DFT results

Task: estimate the HSE06 result for Ti2NbCu6Al3 [P4/mmm] (remark: doubtful).
Answer: conventional cell volume (12 atoms) 166.5 Å³